Simulation summary

* Ti3Ni4 in R-3: HSEsol mean density of states in a window of roughly ±0.4 eV centred on E_F 0.487 states/eV per atom
* WONH in P3m1: HSE06 hybrid DFT calculated band-gap energy 2.2 eV
* FeBa₂S₃ in #62: r²SCAN+rVV10 shifted to the HSE06 gap n(0) 2.22, electronic contribution to the dielectric constant 4.94, refractive index at 589 nm 2.35, zero-frequency electronic birefringence Δn(0) 0.054, birefringence (λ = 589 nm) 0.087, absorption threshold for vertical transitions at α = 1 μm⁻¹ 2.47 eV
* CoLuH₆ in #166, +2.25% biaxial strain in the (0001) plane, other dimensions held: HSE06+BSE (remark: doubtful) E_b (lowest direct exciton) 0.518 eV
* RhPtCa₂O₆ in #12: PBEsol+U static ε_r 20
* ScYSi₂O₇ in #5: r2SCAN meta-GGA constant-volume specific heat (Cv, 298 K) 0.609 J/(g K)
* GaBr₂ (gallium dibromide) in #8, on the lattice of GaI2: DSH calculated smallest valence-to-conduction band gap at the same k-point 5.879 eV
* YbPd2Si in Pnma: r2SCAN meta-GGA nearest-neighbour bond length d(Pd–Si) 2.48 Å, nearest-neighbour bond length d(Yb–Si) 2.94 Å
* Ba4CaCu2Cr4F28 in C2: r²SCAN+U formation enthalpy -3.3 eV/atom
* Zn₅MgS₆ in #21, -3% uniaxial strain along [001]: mBJ m_e* 0.28 m0
* wurtzite indium nitride, +2.25% biaxial strain in the (0001) plane: r2SCAN meta-GGA E_strain 11.89 meV/atom, average in-plane stress (tensile positive) 5.434 GPa
* BaInP in P3m1: r²SCAN+rVV10 m_e* 0.78 m0
* P4/mbm Mo3B2(110) on P-3m1 HfS2(0001): r²SCAN+rVV10 (remark: this method failed a lab check: work of separation) ideal work of separation 1.61 J m⁻²
* Be₃Ba₃AsP₂H₃ in #146: r2SCAN meta-GGA formation enthalpy -0.8 eV/atom
* CuBiSe₂ in #62: r²SCAN+rVV10 Pugh ratio (K/G) 2.44, P-wave velocity V_P 3.30 km s⁻¹, transverse sound velocity 1.70 km s⁻¹, v_m 1.90 km s⁻¹, Debye temperature 195 K, minimum lattice thermal conductivity κ_min 0.44 W/mK
* SnInAg₂Sr in #44: r2SCAN meta-GGA atomic volume 26 A^3/atom
* FeMnZrP₂ in #119: r2SCAN meta-GGA unscreened Drude plasma energy 3.81 eV, smallest principal value of unscreened ħω_p 3.38 eV, lowest plasmon excitation energy 21.49 eV, percentage of solar radiation absorbed by an opaque slab 49 %, T_vis of a 10 nm film 32 %, spectral width of the hyperbolic regime 0.00 eV
* Ag₅PTe₂S₄ in #38: r²SCAN+SOC (remark: The undoped crystal's own electrons and holes change the coefficient by 10 μV/K or more up to 10²⁰ per cm³ at 300 K, up to 10²¹ at 600 K and up to 10²¹ at 900 K, and the second set's often at heavier doping and lower temperature too. Those values, of which some even have their sign reversed, hang on the overlap, and on giving electrons and holes the same relaxation time. r2SCAN can close a real gap. HSE06 gives these bands a gap of 0.16 eV) intrinsic Seebeck coefficient at 300 K with DOS scattering -95 uV/K, intrinsic Seebeck coefficient at 600 K with DOS scattering -115 uV/K, intrinsic Seebeck coefficient at 900 K with DOS scattering -114 uV/K
* NiSc₂Ge in #11: GGA-PBEsol resistivity scaling figure of merit ρ_0 × λ 47.9 10⁻¹⁶ Ω m², product of bulk resistivity and mean free path along the most favourable axis 26.9 10⁻¹⁶ Ω m², resistivity–mean free path product along the least favorable axis 123.8 10⁻¹⁶ Ω m², current spin polarisation (positive for majority spin) 0.00 %
* C5H9N3S in P-1: r²SCAN+rVV10 shifted to the HSE06 gap refractive index (589 nm, 45° from c) 1.57, principal refractive index at 589 nm (25° from a) 1.81, n (λ = 589 nm, E at 28° to b) 2.52
* In4AlP4Sb in Imm2: BLYP atomic volume 28 A^3/atom
* monophosphate tungsten bronze W₄O₁₄P: r²SCAN+U 5d-projected local density of states at the Fermi level per eV per tungsten atom 0.26, 3p-projected local density of states at the Fermi level per eV per phosphorus atom 0.002, 2p-projected local density of states at the Fermi level per eV per oxygen atom 0.012
* rhombohedral LaOF in R-3m: r2SCAN meta-GGA magnitude of C_Q(O) 0.212 MHz, max. NQR freq. (O) 0.064 MHz, electric field gradient (EFG) V_zz at fluorine nuclei 0.69 ×10²¹ V/m², F quadrupolar asymmetry parameter η_Q 0.00
* ordered Mg₀.₅Cd₀.₅CN₂ in #166: HSE06 hybrid DFT calculated E_g (direct) 4.50 eV, mass per unit volume 3.70 g cm⁻³, energy relative to competing phases 70 meV/atom